We ran DFT-r2SCAN on Pd9InSb2 (P4/mmm, No. 123) and found that its energy above hull (E_hull) is 21 meV per atom, its cohesive energy E_c is 4.13 eV per atom, its DOS at the Fermi level is 0.33 per eV per atom, its Sommerfeld parameter γ from the bare DOS at E_F is 9.4 mJ/(mol K²), its mass per unit volume is 11.29 g cm⁻³ and its formation energy per atom including spin-orbit coupling is -0.425 eV per atom.
When Ni2Zn (C2/m) is calculated with DFT-r2SCAN, the energy above hull (E_hull) is 38 meV per atom, the cohesive energy E_c is 3.72 eV per atom, the DOS at the Fermi level is 0.65 per eV per atom, the Sommerfeld parameter γ from the bare DOS at E_F is 4.62 mJ/(mol K²) and the mass per unit volume is 9.05 g cm⁻³.
We ran DFT-r2SCAN on BaPdCuSn2 (P4/nmm, No. 129) and found that its energy above hull (E_hull) is 48 meV per atom, its cohesive energy E_c is 3.86 eV per atom, its DOS at the Fermi level is 0.49 per eV per atom, its Sommerfeld parameter γ from the bare DOS at E_F is 5.80 mJ/(mol K²), its mass per unit volume is 7.53 g cm⁻³ and its formation energy per atom including spin-orbit coupling is -0.548 eV per atom.
We ran DFT-r2SCAN on Y3Pd5Cu2 (P4/mbm, No. 127) and found that its energy above hull (E_hull) is 42 meV per atom, its cohesive energy E_c is 4.78 eV per atom, its DOS at the Fermi level is 0.43 per eV per atom, its Sommerfeld parameter γ from the bare DOS at E_F is 10.1 mJ/(mol K²) and its mass per unit volume is 8.53 g cm⁻³.
We ran DFT-r2SCAN on Ni4Pd (Immm) and found that its energy above hull (E_hull) is 42 meV per atom, its cohesive energy E_c is 4.51 eV per atom, its DOS at the Fermi level is 1.20 per eV per atom, its Sommerfeld parameter γ from the bare DOS at E_F is 14.20 mJ/(mol K²) and its mass per unit volume is 9.84 g cm⁻³.
We ran DFT-r2SCAN on Co2IrPd (R-3m, No. 166) and found that its energy above hull (E_hull) is 89 meV per atom, its cohesive energy E_c is 5.09 eV per atom, its DOS at the Fermi level is 1.03 per eV per atom, its Sommerfeld parameter γ from the bare DOS at E_F is 9.72 mJ/(mol K²), its mass per unit volume is 13.29 g cm⁻³ and its formation energy per atom including spin-orbit coupling is 0.077 eV per atom.
We ran PBEsol+DMFT on Fe5B2Ga (I4/mcm) (on the lattice of Fe5B2Si) and found that its electronic specific heat coefficient is 71.136 mJ/(mol K²).
When Pt3Cu3Ga2 (Pmmm) is calculated with DFT-r2SCAN, the energy above hull (E_hull) is 26 meV per atom, the cohesive energy E_c is 4.72 eV per atom, the DOS at the Fermi level is 0.23 per eV per atom, the Sommerfeld parameter γ from the bare DOS at E_F is 4.32 mJ/(mol K²), the mass per unit volume is 13.98 g cm⁻³ and the formation energy per atom including spin-orbit coupling is -0.404 eV per atom.
When CuAg3Au4 (I4/mmm) is calculated with DFT-r2SCAN, the energy above hull (E_hull) is 23 meV per atom, the cohesive energy E_c is 3.33 eV per atom, the DOS at the Fermi level is 0.26 per eV per atom, the Sommerfeld parameter γ from the bare DOS at E_F is 4.88 mJ/(mol K²), the mass per unit volume is 14.61 g cm⁻³ and the formation energy per atom including spin-orbit coupling is -0.055 eV per atom.
We ran DFT-r2SCAN on Ca5P8 (C2/m, No. 12) and found that its 300 K volume is 22.80 Å3/atom, its density ρ at T = 300 K is 2.51 g cm⁻³, its static bulk modulus B_0 is 56 GPa, its bulk modulus (0 K) is 55 GPa, its bulk modulus (300 K) is 53 GPa and its C_p(300 K) is 291 J/(mol K).
We ran DFT-r2SCAN on ThFe5 (P6/mmm) and found that its energy above hull (E_hull) is 17 meV per atom, its cohesive energy E_c is 4.86 eV per atom, its DOS at the Fermi level is 0.70 per eV per atom, its Sommerfeld parameter γ from the bare DOS at E_F is 9.96 mJ/(mol K²), its mass per unit volume is 9.27 g cm⁻³ and its formation energy per atom including spin-orbit coupling is -0.001 eV per atom.
When Ru5Si3 (Pbam, No. 55) is calculated with DFT-r2SCAN, the phonon entropy at 50 K is 13.6 J/(mol K), the phonon entropy at 100 K is 56.8 J/(mol K), the phonon entropy at 200 K is 147.2 J/(mol K), the phonon entropy at 298 K is 214.4 J/(mol K), the phonon entropy at 600 K is 345.6 J/(mol K) and the phonon entropy at 1000 K is 446.4 J/(mol K).
When a-Zn–Ga–In–W–O (18.5 at.% Zn, 9.3 at.% Ga, 6.9 at.% In, 5.6 at.% W and 59.7 at.% O) is calculated with r2SCAN+rVV10 (remark: a learned potential made the glass), the lattice vibrational entropy at 300 K is 2.68 k_B per atom and the phonon zero-point energy is 64.9 meV per atom.
We ran a learned potential, harmonic, at constant volume, without any electrons' part, on a structure that the potential relaxed and DFT didn't on Ge2SiSe4Br4 (P2221, No. 17) and found that its harmonic heat capacity at 298 K by a learned potential is 253 J/(mol K).
We ran r2SCAN+rVV10 on GaSiS3 (P-31m, No. 162) and found that its isochoric heat capacity C_V at T = 50 K is 21.0 J/(mol K), its isochoric heat capacity C_V at T = 100 K is 56.0 J/(mol K), its isochoric heat capacity C_V at T = 200 K is 92.5 J/(mol K), its isochoric heat capacity C_V at T = 298 K is 107.0 J/(mol K), its isochoric heat capacity C_V at T = 600 K is 119.5 J/(mol K) and its isochoric heat capacity C_V at T = 1000 K is 123.0 J/(mol K).
We ran DFT-r2SCAN on Mg3Ta2O8 (C2/c, No. 15) and found that its phonon entropy at 50 K is 17 J/(mol K), its phonon entropy at 100 K is 57 J/(mol K), its phonon entropy at 200 K is 151 J/(mol K), its phonon entropy at 298 K is 234 J/(mol K), its phonon entropy at 600 K is 424 J/(mol K) and its phonon entropy at 1000 K is 580 J/(mol K).